Calculations on BiMnO(PO4) (space group P21/c) with r2SCAN+U yield a shear modulus of 40.3 GPa, a Young's modulus of 103 GPa, a Poisson ratio of 0.28, a density of 5.77 g/cm³, a hydrostatic bulk modulus of 78.3 GPa and a universal anisotropy index of 0.52.